r²SCAN predicts that BiAmV<sub>2</sub>O<sub>8</sub> [I-4m2, No. 119] has a hole effective mass m<sub>h</sub>* in the (001) plane of 26 m_e and a hole mass parallel to the c-axis of 8.8 m_e. r²SCAN gives Ca<sub>2</sub>Cu<sub>2</sub>Sn [Immm, No. 71] a formation energy from the elements of -0.4 eV per atom. r2SCAN+U predicts that vanadium disulfate (V(SO<sub>4</sub>)<sub>2</sub>) [P1, No. 1] has an effective hole mass m<sub>h</sub> parallel to [1−10] of 6.8 m_e and a hole eff. mass (22° from [11−1]) of 29 m_e. r2SCAN + SOC predicts that p-type transport in TaRuAs [F-43m, No. 216] (remark: The undoped crystal's own electrons and holes change the coefficient by 10 μV/K or more up to 10¹⁹ per cm³ at 900 K, and the second set's often at heavier doping and lower temperature too. Those values hang on the gap, and on giving electrons and holes the same relaxation time. r2SCAN usually makes a gap too narrow. HSE06 gives these bands a gap of 1.32 eV) has a (S²σ/τ)_max at T = 300 K subject to abs(S) ≥ 100 μV/K of 23 ×10¹⁰ W/(m K² s). r²SCAN gives Ag<sub>2</sub>BAsS<sub>4</sub> [Pmn2<sub>1</sub>, No. 31] a mean Bader atomic volume of silver of 20.7 Å3, a mean Bader atomic volume of boron of 4.0 Å3, a mean Bader atomic volume of arsenic of 19.5 Å3 and a mean Bader atomic volume of sulfur of 23.0 Å3. r2SCAN+rVV10 with HSE06 band edges predicts that a Sn<sub>2</sub>S<sub>3</sub>(001)/Si<sub>2</sub>N<sub>2</sub>O(110) heterostructure has a valence band offset (Sn<sub>2</sub>S<sub>3</sub> relative to Si<sub>2</sub>N<sub>2</sub>O) of 1.80 eV and a conduction band offset (Sn<sub>2</sub>S<sub>3</sub> relative to Si<sub>2</sub>N<sub>2</sub>O) of -3.63 eV. HSE06 predicts that silver copper selenide (AgCuSe) [Cm, No. 8] has a calculated smallest direct band-gap energy E<sub>g</sub>,dir of 1.01 eV and a bandgap calculated with spin–orbit coupling (SOC) of 0.95 eV. r²SCAN predicts that Ti<sub>2</sub>RuAl [P4/mmm, No. 123] has an abs. cross section per particle volume (small sphere in water, 400–700 nm) of 10 μm²/μm³ and an abs. cross section per particle volume (small sphere in water, 700–1350 nm) of 3.7 μm²/μm³. HSE06 gives Ti<sub>8</sub>In<sub>2</sub>C<sub>3</sub>N<sub>3</sub> [P-3m1, No. 164] an average DOS within approximately ±0.4 eV of the Fermi level of 0.258 states/eV per atom. r²SCAN predicts that Co<sub>2</sub>Pd<sub>2</sub>Pt [P4/mmm, No. 123] has a largest site-resolved magnetic moment of 2.25 μ_B, a magnetization of 0.89 T, a magnitude of the spin polarization at the Fermi level of 58 % and a min(E<sub>non</sub>-FM) − E<sub>FM</sub> of 22 meV per magnetic atom. PBEsol gives CuMgAs [P6<sub>3</sub>mc, No. 186] a wavenumber of the lowest-lying optical phonon at the Brillouin zone centre (negative if imaginary) of 19.38 cm⁻¹. r2SCAN shifted to the HSE06 gap + SOC predicts that LaAuO<sub>2</sub> [P6<sub>3</sub>/mmc, No. 194] has a refractive index for 589 nm light polarised normal to the c axis of 2.28 and an index of refraction for c-polarized light (589 nm) of 2.19. HSE06 gives C<sub>20</sub>H<sub>14</sub>MnO<sub>10</sub> [P-1, No. 2] a calculated electronic band gap of 2.4 eV. HSE06 gives LaYP<sub>2</sub> [R-3m, No. 166] an average DOS within approximately ±0.4 eV of the Fermi level of 0.059 states/eV per atom. HSE06 gives the (101) surface of Zr4PdAg [P4/mmm] (12.6 Å film) (remark: doubtful: it includes the strain energy of another functional's geometry) a specific surface energy of 2.0 J/m^2. r²SCAN predicts that the (10-10) surface of Ta4AlGeC2 [P-6m2] (ending in Al (out of Ta2Al) over 2 Ta (out of Ta2Ge) and 2 C and, on the other side, ending in Ge (out of Ta2Ge) over 2 Ta (out of Ta2Al) and 2 C) has an avg. surface energy γ<sub>s</sub> of 2.07 J/m^2 and an average isotropic surface stress (positive = tensile) of 2.5 N/m. r²SCAN gives Hf<sub>3</sub>Ti<sub>2</sub>Al [Cmmm, No. 65] a calculated density of 9.27 g/cm^3. r2SCAN+U gives CuRuTaO<sub>6</sub> [Pc, No. 7] a per-atom electron population of the occupied O(2p) states of 4.9 and an occupied O 2p band centre relative to the VBM of -3.32 eV. r²SCAN predicts that Ca<sub>3</sub>Ag<sub>4</sub>Zn<sub>2</sub> [C2/m, No. 12] has a bulk modulus K of 51 GPa. HSE06 gives Te-for-As substitution at the Pd/GaAs interface, Pd(001) on GaAs(001) (1.56×10¹⁴/cm²) (remark: a lone dopant may differ; an idealized interface; the same calculation in r2SCAN failed its lab check on Si and Ge) an n-type SBH of 0.64 eV and a p-type SBH of 0.71 eV. MACE-MPA-0 (machine-learned potential) predicts that ZrSiNbN<sub>3</sub> [P3m1, No. 156] has a wavenumber of the lowest-lying optical phonon at the Brillouin zone centre (negative if imaginary) of 118.3 cm⁻¹. HSEsol predicts that NbVN<sub>2</sub> [Pmm2, No. 25] (superlattice, 1/1 stacking) has a bulk modulus K of 372 GPa. r²SCAN gives La<sub>2</sub>Ni<sub>4</sub>PdAs<sub>3</sub> [P-4m2, No. 115] a mean Bader atomic volume of lanthanum of 20.2 Å3, a mean Bader atomic volume of nickel of 13.3 Å3, a mean Bader atomic volume of palladium of 17.9 Å3 and a mean Bader atomic volume of arsenic of 19.4 Å3. LDA gives AcSn<sub>3</sub> [Pm-3m, No. 221] an average volume per atom of 28 A^3/atom. r2SCAN+rVV10 predicts that InSiS<sub>3</sub> [P-31m, No. 162] has a percent change in lattice parameter a per 1% change in volume of 0.11 and a percentage lattice strain Δc/c at 1% volume dilatation of 0.77. r2SCAN+rVV10 gives CrW<sub>2</sub>Se<sub>2</sub>S<sub>4</sub> [R3m, No. 160] an average volume per atom of 19 A^3/atom. r²SCAN gives W<sub>5</sub>RuIr<sub>6</sub> [Immm, No. 71] an interband contribution to ε<sub>2</sub> at 0.5 eV of 118, an interband contribution to ε<sub>2</sub> at 0.75 eV of 73, an interband contribution to ε<sub>2</sub> at 1 eV of 55, an interband contribution to ε<sub>2</sub> at 1.25 eV of 44, an interband contribution to ε<sub>2</sub> at 1.5 eV of 36 and an interband contribution to ε<sub>2</sub> at 2 eV of 33. r2SCAN0 predicts that AlSnF5 [P212121] has a formation energy from the elements of -3.3 eV per atom. r2SCAN+rVV10 gives Rh4GaGe3 [R3] a formation energy from the elements of -0.6 eV per atom. LDA gives BaSr<sub>2</sub>As<sub>2</sub> [P-3m1, No. 164] (remark: doubtful) a directionally averaged hole effective mass (harmonic mean) of 0.542 m_e. HSE06 predicts that LaGa2AlSb4 [C2/m] (on the lattice of InGa2AlSb4) has an average DOS within approximately ±0.2 eV of the Fermi level of 0.352 states/eV per atom. PBEsol gives YWN3 [R3c] (-1% uniaxial strain along [11-20]) (remark: without LO-TO splitting) a highest Γ-point phonon frequency of 976 cm⁻¹.